Computed values

Formula & Space group & Functional & Mean distance between the iron site and the 4 closest atoms [Å] \\
\hline
Ba3SrFe2O6 & C2 & DFT-r2SCAN & 1.958 \\